melt-quenched amorphous Al0.73Nb0.27O1.77; r2SCAN+rVV10 (remark: a learned potential made the glass); mass per unit volume 3.79 g/cc